MnO$_2$ [P4$_2$nm] was studied in r2SCAN meta-GGA, where its unit cell volume (Z = 2) equals 55.05 Å³ and its volume per atom equals 9.175 Å³.
WMoCo$_6$ [P$\bar{6}$m2] was studied in EAM (force field), where its volume of the unit cell equals 97.35 Å³, its number of formula units Z equals 1 and its volume per atom equals 12.17 Å³.
Within DFT-LDA, ordered W$_{0.5}$Mo$_{0.5}$ [Cmmm] is found to have a unit cell volume (12 atoms) of 183.1 Å³.
Within r²SCAN+rVV10, K$_2$SrBe$_2$F$_8$ [R$\bar{3}$m] is found to have a unit cell volume (hexagonal axes) of 499.2 Å³ and a number of formula units Z of 3.